{"compound": "ordered Sr2.5Ca0.5Sb2", "space_group": "C2/m, No. 12", "method": "r²SCAN+rVV10", "Bader volume averaged over Sr sites [Å3]": 23.0, "Bader volume averaged over Ca sites [Å3]": 17.9, "Bader volume averaged over Sb sites [Å3]": 61.3}
{"compound": "PmAsO4", "space_group": "I41/amd, No. 141", "method": "r2SCAN", "Bader volume averaged over Pm sites [Å3]": 15.2, "Bader volume averaged over As sites [Å3]": 7.7, "Bader volume averaged over O sites [Å3]": 15.4}
{"compound": "Hf3TeCl7", "space_group": "Cm, No. 8", "method": "r²SCAN+rVV10", "Bader volume averaged over Hf sites [Å3]": 13.8, "Bader volume averaged over Te sites [Å3]": 41.7, "Bader volume averaged over Cl sites [Å3]": 29.2}
{"compound": "TlVSbI6", "space_group": "P312, No. 149", "method": "r²SCAN+U+rVV10", "Bader volume averaged over Tl sites [Å3]": 33.0, "Bader volume averaged over V sites [Å3]": 13.6, "Bader volume averaged over Sb sites [Å3]": 23.2, "Bader volume averaged over I sites [Å3]": 48.4}
{"compound": "Sr3GdRhO6", "space_group": "R-3c", "method": "r2SCAN", "Bader volume averaged over Sr sites [Å3]": 16.2, "Bader volume averaged over Gd sites [Å3]": 15.1, "Bader volume averaged over Rh sites [Å3]": 11.5, "Bader volume averaged over O sites [Å3]": 13.8}
{"compound": "SrAu", "space_group": "Cmcm", "method": "r2SCAN", "Bader volume averaged over Sr sites [Å3]": 21.1, "Bader volume averaged over Au sites [Å3]": 37.9}
{"compound": "CoAl2Si2", "space_group": "C2/m", "method": "r2SCAN", "Bader volume averaged over Co sites [Å3]": 19.4, "Bader volume averaged over Al sites [Å3]": 6.8, "Bader volume averaged over Si sites [Å3]": 18.3}
{"compound": "TlPbDyBr6", "space_group": "P-31c", "method": "r²SCAN+rVV10", "Bader volume averaged over Tl sites [Å3]": 33.2, "Bader volume averaged over Pb sites [Å3]": 25.4, "Bader volume averaged over Dy sites [Å3]": 16.0, "Bader volume averaged over Br sites [Å3]": 41.4}
{"compound": "PbFeCr2F8", "space_group": "P-1, No. 2", "method": "r²SCAN+U", "Bader volume averaged over Pb sites [Å3]": 21.5, "Bader volume averaged over Fe sites [Å3]": 9.9, "Bader volume averaged over Cr sites [Å3]": 12.2, "Bader volume averaged over F sites [Å3]": 14.0}
{"compound": "La4Cu2ZnMoO12", "space_group": "C2/m", "method": "r²SCAN+U", "Bader volume averaged over La sites [Å3]": 18.2, "Bader volume averaged over Cu sites [Å3]": 13.2, "Bader volume averaged over Zn sites [Å3]": 12.5, "Bader volume averaged over Mo sites [Å3]": 9.8, "Bader volume averaged over O sites [Å3]": 14.8}
{"compound": "ordered Cs0.5Rb1.5InBr3", "space_group": "C2/m, No. 12", "method": "r²SCAN+rVV10", "Bader volume averaged over Cs sites [Å3]": 38.9, "Bader volume averaged over Rb sites [Å3]": 29.6, "Bader volume averaged over In sites [Å3]": 34.1, "Bader volume averaged over Br sites [Å3]": 45.8}
{"compound": "HfAgSi", "space_group": "P-6m2, No. 187", "method": "r2SCAN", "Bader volume averaged over Hf sites [Å3]": 14.5, "Bader volume averaged over Ag sites [Å3]": 18.6, "Bader volume averaged over Si sites [Å3]": 17.9}
{"compound": "Li3Pt2Si", "space_group": "I41/amd, No. 141", "method": "r2SCAN", "Bader volume averaged over Li sites [Å3]": 3.1, "Bader volume averaged over Pt sites [Å3]": 27.4, "Bader volume averaged over Si sites [Å3]": 13.8}
{"compound": "La3AuO6", "space_group": "P2/m", "method": "r2SCAN", "Bader volume averaged over La sites [Å3]": 18.3, "Bader volume averaged over Au sites [Å3]": 18.8, "Bader volume averaged over O sites [Å3]": 13.6}
{"compound": "CsTmCoS3", "space_group": "Cmcm", "method": "r²SCAN+rVV10", "Bader volume averaged over Cs sites [Å3]": 35.9, "Bader volume averaged over Tm sites [Å3]": 14.0, "Bader volume averaged over Co sites [Å3]": 12.5, "Bader volume averaged over S sites [Å3]": 30.4}
{"compound": "BaV2Cl6", "space_group": "P-31m, No. 162", "method": "r²SCAN+U+rVV10", "Bader volume averaged over Ba sites [Å3]": 27.9, "Bader volume averaged over V sites [Å3]": 11.4, "Bader volume averaged over Cl sites [Å3]": 31.3}
{"compound": "ZnAtO3(OH)", "space_group": "Cc, No. 9", "method": "r2SCAN", "Bader volume averaged over Zn sites [Å3]": 11.0, "Bader volume averaged over At sites [Å3]": 16.7, "Bader volume averaged over O sites [Å3]": 17.1, "Bader volume averaged over H sites [Å3]": 2.8}
{"compound": "Sr3La3Au4", "space_group": "Amm2, No. 38", "method": "r2SCAN", "Bader volume averaged over Sr sites [Å3]": 25.2, "Bader volume averaged over La sites [Å3]": 27.1, "Bader volume averaged over Au sites [Å3]": 38.0}
{"compound": "NiPtTe4", "space_group": "P2/m", "method": "r²SCAN+rVV10", "Bader volume averaged over Ni sites [Å3]": 12.8, "Bader volume averaged over Pt sites [Å3]": 20.7, "Bader volume averaged over Te sites [Å3]": 27.3}
{"compound": "Rh3Zn2Ga", "space_group": "P-3m1, No. 164", "method": "r2SCAN", "Bader volume averaged over Rh sites [Å3]": 16.2, "Bader volume averaged over Zn sites [Å3]": 10.3, "Bader volume averaged over Ga sites [Å3]": 10.8}
{"compound": "NaLiRuO3", "space_group": "C2/m, No. 12", "method": "r2SCAN", "Bader volume averaged over Na sites [Å3]": 7.2, "Bader volume averaged over Li sites [Å3]": 3.2, "Bader volume averaged over Ru sites [Å3]": 11.0, "Bader volume averaged over O sites [Å3]": 13.2}
{"compound": "C18H12Br2S4", "space_group": "P21/c, No. 14", "method": "r²SCAN+rVV10", "Bader volume averaged over C sites [Å3]": 10.5, "Bader volume averaged over H sites [Å3]": 6.7, "Bader volume averaged over S sites [Å3]": 24.9, "Bader volume averaged over Br sites [Å3]": 35.9}
{"compound": "YPt4In6", "space_group": "I-42m, No. 121", "method": "r2SCAN", "Bader volume averaged over Y sites [Å3]": 17.3, "Bader volume averaged over Pt sites [Å3]": 24.6, "Bader volume averaged over In sites [Å3]": 21.1}
{"compound": "Tl2AgSbSe4", "space_group": "C2", "method": "r²SCAN+rVV10", "Bader volume averaged over Tl sites [Å3]": 29.8, "Bader volume averaged over Ag sites [Å3]": 23.0, "Bader volume averaged over Sb sites [Å3]": 21.8, "Bader volume averaged over Se sites [Å3]": 32.4}